Calculated properties

GaGe₂In₂ScSe₆ in C2 by DFT-HSE06 → cell volume V 597.9 Å³, number of atoms in the cell 24